Computed values

When HfTi4C4As (space group P-6m2, hexagonal) is calculated with r2SCAN, the net magnetisation is 0.00 μB per formula unit.

We ran r2SCAN on the lithium tantalum vanadium oxide Li8Ta7VO24 (space group P1, triclinic) and found that its magnetic moment is 0.00 μB per formula unit.

When the Co-Fe compound CoFe (space group Cmmm, orthorhombic) is calculated with PBE+rVV10L, the magnetic moment is 4.31 μB per formula unit.

When RhOSe (space group Iba2, orthorhombic) is calculated with r²SCAN+rVV10 (remark: the magnetic order is undecided), the net magnetic moment is 0.26 μB per formula unit.

When Ta3CoB5 (space group Amm2) is calculated with r2SCAN (remark: the magnetic order is undecided), the magnetic moment is 0.00 μB/formula unit.

We ran r2SCAN on the rubidium aluminum fluoride Rb2AlF5 (space group P4/mmm, tetragonal) and found that its magnetic moment is 0.00 μB/formula unit.

We ran r2SCAN on the Ba-Co-Ga-Al compound BaCo2Ga6Al3 (space group P6/mmm, hexagonal) and found that its total spin moment per formula unit is 0.00 μB.

We ran r²SCAN+rVV10 on cubic elpasolite Cs2NaYF6 and found that its total spin moment is 0.00 μB/formula unit.

When the Sc-Zn-Ga compound Sc4ZnGa (space group C2/m, monoclinic) is calculated with r2SCAN, the total spin moment is 0.00 μB per formula unit.

We ran r2SCAN on the neptunium arsenide NpAs (space group R-3m, rhombohedral) and found that its magnetic moment is 3.95 μB per formula unit.

When CaH4As2O8 (space group P-1, triclinic) is calculated with r²SCAN+rVV10, the total spin moment per formula unit is 0.00 μB.

When the Y-Sn compound YSn2 (space group Cmcm, orthorhombic) is calculated with r2SCAN, the net magnetic moment is 0.00 μB per formula unit.

We ran HSE06 on PrCuAl3 (space group I4mm) (remark: other calculations of this phase find no net moment) and found that its magnetic moment is 2.08 μB/formula unit.

When the Sc-Zr-Ni-Sn compound ScZrNi2Sn2 (space group P-4m2, tetragonal) is calculated with r2SCAN, the magnetic moment is 0.00 μB/formula unit.

When the potassium lithium silver fluoride K2LiAgF6 (space group Fm-3m, cubic) is calculated with r2SCAN, the total spin moment per formula unit is 0.00 μB.

We ran r2SCAN on the silver manganese lead telluride Ag2MnPbTe4 (space group I-42m, tetragonal) (remark: another spin order may be lower) and found that its total magnetic moment is 4.20 μB per formula unit.

We ran r²SCAN+rVV10 on the iridium tin antimonide Ir2SnSb (space group P-6m2, hexagonal) and found that its net moment is 0.00 μB/formula unit.

When ErAlGeO5 (space group Pbam) is calculated with r2SCAN (remark: 4f moments left out), the magnetic moment is 0.00 μB/formula unit.

When VPtS2Se2 (space group P-3m1, trigonal) is calculated with PBE (remark: another spin order may be lower), the total spin moment per formula unit is 1.11 μB.

When the rubidium calcium antimonide RbCaSb (space group P-6m2, hexagonal) is calculated with r²SCAN+rVV10, the net magnetic moment is 0.00 μB per formula unit.

We ran r2SCAN on beta-WB (space group Cmcm, orthorhombic) and found that its net magnetic moment per f.u. is 0.00 μ_B.

We ran PBE on the manganese iron phosphide Mn3FeP4 (space group R3, rhombohedral) and found that its magnetic moment per formula unit is 1.00 μB.

When the iron aluminum germanide Fe6AlGe (space group P4/mmm, tetragonal) is calculated with r²SCAN+rVV10, the net magnetic moment is 14.79 μB/formula unit.

We ran r2SCAN on LaMgSn (space group Pnma) and found that its net magnetisation is 0.8 μB per formula unit.

When CsMnMo2O8 (space group C2/m) is calculated with r²SCAN+U, the magnetic moment per formula unit is 0.00 μB.

We ran r²SCAN+rVV10 on Zn5Te4S (space group Imm2) and found that its net magnetic moment is 0.00 μB per formula unit.

We ran r²SCAN+rVV10 on the lutetium copper telluride LuCuTe2 (space group P3m1, trigonal) and found that its total spin moment per formula unit is 0.00 μB.

When FrU(PO4)2 (space group P-3m1) is calculated with r²SCAN+U, the magnetic moment is 1.00 μB per formula unit.

We ran r²SCAN+U on CuHgNiF6 (space group P42nm) and found that its net moment is 1.00 μB/formula unit.

When the scandium nickel germanide Sc2Ni3Ge (space group P63/mmc, hexagonal) is calculated with r2SCAN, the magnetic moment is 0.00 μB per formula unit.

When Ga2GeTe2 (space group P3m1, trigonal) is calculated with r²SCAN+rVV10, the net moment is 0.00 μB/formula unit.

We ran r²SCAN+rVV10 on the rubidium tantalum thallium arsenide Rb5TaTl2As4 (space group Pnma, orthorhombic) and found that its total spin moment per formula unit is 0.00 μB.